Calculated properties

cubic Gd4Si3 (space group No. 220) | DFT-r2SCAN (remark: the magnetic order is undecided) | net magnetization: 0.00 μ_B/atom
orthorhombic Sr4Ti4O11 (space group No. 38) | r2SCAN+U | net magnetization: 0.11 μ_B/atom